First-principles data

Co2NiPt (Cmmm, No. 65) by PET-OMat-S (machine-learned potential) -> unit cell volume 98.20 Å³, number of formula units Z 2